Simulation summary

compound	space group	functional	magnetic moment per formula unit [μB]
Ge3SiS8	C2, No. 5	optB86b-vdW	0.00
TiTa2	I4/mmm, No. 139	DFT (r2SCAN)	0.00
tetragonal TaO(PO4)	-	DFT (r2SCAN)	0.00
NbVB8	Pmmm, No. 47	DFT (PBE)	0.00
C15 ZrZn2	Fd-3m	revTPSS	0.82
CoCuAl2	P4/mmm, No. 123	DFT (PBE)	0.21
Ba2Cr2Ti4O13	C2/m, No. 12	r2SCAN+U	0.00
PbMo2O6	P4/mmm, No. 123	DFT (r2SCAN)	0.00